| crystal | symmetry | method | result |
|---|---|---|---|
| orthorhombic CuNi2Pt2 | Immm | r²SCAN | mean Bader atomic volume of nickel 10.3 Å^3; mean Bader atomic volume of platinum 16.7 Å^3; mean Bader atomic volume of copper 9.9 Å^3 |
| orthorhombic AuBa5Pt2 | Cmcm | r²SCAN | mean Bader atomic volume of barium 42.7 Å^3; mean Bader atomic volume of platinum 48.3 Å^3; mean Bader atomic volume of gold 53.0 Å^3 |